Calculated properties

According to r2SCAN, TiCoRhGe [F-43m] has an energy above hull (E<sub>hull</sub>) of 34 meV atom⁻¹, an E<sub>coh</sub> of 5.32 eV/atom, an electronic DOS g(E<sub>F</sub>) of 0.13 per eV per atom, a band value of the electronic specific heat coefficient of 1.20 mJ/(mol K²) and a theoretical density of 8.72 g/cc.

At the r2SCAN level, K<sub>2</sub>NiMnS<sub>4</sub> [Fddd] shows an energy above hull (E<sub>hull</sub>) of 53 meV atom⁻¹, an E<sub>coh</sub> of 3.64 eV/atom, an electronic DOS g(E<sub>F</sub>) of 0.34 per eV per atom, a band value of the electronic specific heat coefficient of 6.48 mJ/(mol K²) and a theoretical density of 2.73 g/cc.

According to PBEsol+DMFT, La<sub>2</sub>Rh<sub>3</sub>Ge [P6<sub>3</sub>/mmc] has an electronic specific-heat coefficient γ of 11.334 mJ/(mol K²).

At the r2SCAN level, CaRh<sub>6</sub>P<sub>4</sub> [P-6m2] shows an energy above hull (E<sub>hull</sub>) of 41 meV atom⁻¹, an E<sub>coh</sub> of 5.31 eV/atom, an electronic DOS g(E<sub>F</sub>) of 0.47 per eV per atom, a band value of the electronic specific heat coefficient of 12.3 mJ/(mol K²) and a theoretical density of 8.37 g/cc.

According to r2SCAN, Mg<sub>2</sub>ZnIn [I4/mmm] has an energy above hull (E<sub>hull</sub>) of 69 meV atom⁻¹, an E<sub>coh</sub> of 1.90 eV/atom, an electronic DOS g(E<sub>F</sub>) of 0.35 per eV per atom, a band value of the electronic specific heat coefficient of 3.28 mJ/(mol K²) and a theoretical density of 4.74 g/cc.

According to PBEsol, NbVMn<sub>2</sub> [Fm-3m] has a minimum optical phonon frequency ω<sub>min</sub> at the Γ point (imaginary modes negative) of 242.6 1/cm, a directionally averaged linear coefficient of thermal expansion (CTE) at 300 K of 6.366 ppm/°C, a Grüneisen γ(300 K) of 1.593, a molar heat capacity at constant pressure and 300 K of 91.64 J/(mol K) and a third-law entropy at 298.15 K of 98.60 J/(mol K).

According to r2SCAN, Sr<sub>2</sub>Cu(AsO<sub>4</sub>)<sub>2</sub> [C2/m] has a constant-volume heat capacity (Cv, 50 K) of 57 J/(mol K), a constant-volume heat capacity (Cv, 100 K) of 126 J/(mol K), a constant-volume heat capacity (Cv, 200 K) of 204 J/(mol K), a constant-volume heat capacity (Cv, 298 K) of 246 J/(mol K), a constant-volume heat capacity (Cv, 600 K) of 296 J/(mol K) and a constant-volume heat capacity (Cv, 1000 K) of 313 J/(mol K).

According to r2SCAN, Hf<sub>4</sub>Ti<sub>2</sub>In<sub>3</sub>N<sub>3</sub> [C2/c] has an energy above hull (E<sub>hull</sub>) of 13 meV atom⁻¹, an E<sub>coh</sub> of 5.85 eV/atom, an electronic DOS g(E<sub>F</sub>) of 0.42 per eV per atom, a band value of the electronic specific heat coefficient of 11.8 mJ/(mol K²), a theoretical density of 10.37 g/cc and a spin-orbit-corrected formation energy per atom of -1.150 eV/atom.

At the r2SCAN level, CsCl-type RuGa shows a directionally averaged linear coefficient of thermal expansion (CTE) at 300 K of 10.82 ppm/°C, a Grüneisen γ(300 K) of 2.499, a molar heat capacity at constant pressure and 300 K of 49.32 J/(mol K) and a third-law entropy at 298.15 K of 65.60 J/(mol K).

At the r2SCAN+rVV10 level, GaAlSb2 [R3m] shows a constant-volume heat capacity (Cv, 50 K) of 33.2 J/(mol K), a constant-volume heat capacity (Cv, 100 K) of 61.6 J/(mol K), a constant-volume heat capacity (Cv, 200 K) of 85.6 J/(mol K), a constant-volume heat capacity (Cv, 298 K) of 92.8 J/(mol K), a constant-volume heat capacity (Cv, 600 K) of 98.0 J/(mol K) and a constant-volume heat capacity (Cv, 1000 K) of 99.2 J/(mol K).

At the r2SCAN level, ScZnSb<sub>2</sub> [Cm] shows an energy above hull (E<sub>hull</sub>) of 160 meV atom⁻¹, an E<sub>coh</sub> of 3.08 eV/atom, an electronic DOS g(E<sub>F</sub>) of 0.41 per eV per atom, a band value of the electronic specific heat coefficient of 3.88 mJ/(mol K²), a theoretical density of 6.51 g/cc and a spin-orbit-corrected formation energy per atom of -0.438 eV/atom.

According to r2SCAN, harmonic, CaNb<sub>2</sub>CN<sub>2</sub> [P6<sub>3</sub>/mmc] has an ω<sub>upper</sub>/ω<sub>lower</sub> of the lowest phonon gap (r2SCAN, 1 if none) of 1.09, a r2SCAN ZPE of 67.7 meV atom⁻¹ and a r2SCAN vibrational entropy at 298 K of 106.2 J/(mol K).

According to r2SCAN, Sr<sub>9</sub>Tl<sub>4</sub>H [I4/m] has an energy above hull (E<sub>hull</sub>) of 7 meV atom⁻¹, an E<sub>coh</sub> of 2.33 eV/atom, an electronic DOS g(E<sub>F</sub>) of 0.97 per eV per atom, a band value of the electronic specific heat coefficient of 32.1 mJ/(mol K²), a theoretical density of 5.27 g/cc and a spin-orbit-corrected formation energy per atom of -0.456 eV/atom.

According to r2SCAN, NbCoRuGa [F-43m] has an energy above hull (E<sub>hull</sub>) of 67 meV atom⁻¹, an E<sub>coh</sub> of 5.47 eV/atom, an electronic DOS g(E<sub>F</sub>) of 0.36 per eV per atom, a band value of the electronic specific heat coefficient of 3.40 mJ/(mol K²) and a theoretical density of 9.56 g/cc.

At the PBEsol+DMFT level, La<sub>2</sub>Co<sub>2</sub>NiPtAs<sub>4</sub> [C222] shows an electronic specific-heat coefficient γ of 66.72 mJ/(mol K²).

According to r2SCAN, La7Ru2Sn2 [Imm2] has an energy above hull (E<sub>hull</sub>) of 105 meV atom⁻¹, an E<sub>coh</sub> of 4.74 eV/atom, an electronic DOS g(E<sub>F</sub>) of 0.91 per eV per atom, a band value of the electronic specific heat coefficient of 23.5 mJ/(mol K²), a theoretical density of 6.91 g/cc and a spin-orbit-corrected formation energy per atom of -0.501 eV/atom.

According to r2SCAN, ScTaNb<sub>4</sub> [P-1] has an energy above hull (E<sub>hull</sub>) of 102 meV atom⁻¹, an E<sub>coh</sub> of 6.19 eV/atom, an electronic DOS g(E<sub>F</sub>) of 1.19 per eV per atom, a band value of the electronic specific heat coefficient of 16.80 mJ/(mol K²), a theoretical density of 8.79 g/cc and a spin-orbit-corrected formation energy per atom of 0.098 eV/atom.

According to PBEsol+DMFT, Co<sub>4</sub>AlInGaGe [Pmm2] has an electronic specific-heat coefficient γ of 40.656 mJ/(mol K²).

At the r2SCAN level, amorphous Ti<sub>43</sub>Zr<sub>30</sub>Si<sub>27</sub> (remark: a learned potential made the glass) shows an electronic DOS g(E<sub>F</sub>) of 0.92 per eV per atom and a γ<sub>bare</sub> of 2.6 ×10⁻⁴ k_B/K per atom.

According to r2SCAN, AgMnTeO<sub>6</sub> [P-31c] has an energy above hull (E<sub>hull</sub>) of 6 meV atom⁻¹, an E<sub>coh</sub> of 3.98 eV/atom, an electronic DOS g(E<sub>F</sub>) of 0.29 per eV per atom, a band value of the electronic specific heat coefficient of 6.21 mJ/(mol K²), a theoretical density of 6.08 g/cc and a spin-orbit-corrected formation energy per atom of -1.148 eV/atom.

At the PBEsol+DMFT level, Co<sub>5</sub>In<sub>2</sub>Ni [R3m] ((10-10)-plane biaxial strain: -1%) shows an electronic specific-heat coefficient γ of 144.40 mJ/(mol K²).

According to r2SCAN, Hf4VIn3 [P4/mmm] has an energy above hull (E<sub>hull</sub>) of 39 meV atom⁻¹, an E<sub>coh</sub> of 4.84 eV/atom, an electronic DOS g(E<sub>F</sub>) of 0.75 per eV per atom, a band value of the electronic specific heat coefficient of 14.24 mJ/(mol K²), a theoretical density of 11.07 g/cc and a spin-orbit-corrected formation energy per atom of -0.176 eV/atom.

According to r2SCAN, Ta<sub>3</sub>Nb<sub>6</sub>Mo [P2<sub>1</sub>/m] has an energy above hull (E<sub>hull</sub>) of 22 meV atom⁻¹, an E<sub>coh</sub> of 6.84 eV/atom, an electronic DOS g(E<sub>F</sub>) of 1.16 per eV per atom, a band value of the electronic specific heat coefficient of 27.4 mJ/(mol K²), a theoretical density of 11.19 g/cc and a spin-orbit-corrected formation energy per atom of -0.030 eV/atom.

At the PBEsol level, chalcopyrite BeGeN<sub>2</sub> shows a minimum optical phonon frequency ω<sub>min</sub> at the Γ point (imaginary modes negative) of 256.3 1/cm, a mean clamped-ion dielectric constant of 5.281, a directionally averaged linear coefficient of thermal expansion (CTE) at 300 K of 3.712 ppm/°C, a Grüneisen γ(300 K) of 0.846, a molar heat capacity at constant pressure and 300 K of 59.24 J/(mol K) and a third-law entropy at 298.15 K of 42.32 J/(mol K).